Simulation summary

Q: What does r²SCAN give for CoInSe3Ta [P21/m, #11]?
A: The hull distance is 113 meV per atom, the cohesion energy is 4.36 eV per atom, the total density of states (TDOS) at EF is 0.18 per eV per atom, the Sommerfeld parameter γ from the bare DOS at EF is 2.58 mJ/(mol K²), the ρ is 7.22 g/cm^3 and the formation enthalpy with spin-orbit coupling is -0.579 eV per atom.

Q: What does r²SCAN give for B4Nd2Ni5 [C2/m, #12]?
A: The hull distance is 3 meV per atom, the total density of states (TDOS) at EF is 0.47 per eV per atom, the Sommerfeld parameter γ from the bare DOS at EF is 12.1 mJ/(mol K²) and the ρ is 7.66 g/cm^3.